Computed values

With r2SCAN, we obtain for tetragonal TiZr₂Si₂ (space group P4/mbm) (at the lattice parameters of TiTa₂Si₂) an average distance from each atom to its closest neighbor of 2.482 Å and an average Zr-site bond length (6 nearest neighbors) of 2.633 Å.

With r2SCAN, we obtain for tetragonal Zr₂AgAl₂ (100) (space group P4/mbm) (slab thickness = 9.9 Å) an average distance from each atom to its closest neighbor of 2.690 Å, an extent of the slab's atomic coordinates along the surface normal of 8.825 Å and a shortest interatomic contact of 2.562 Å.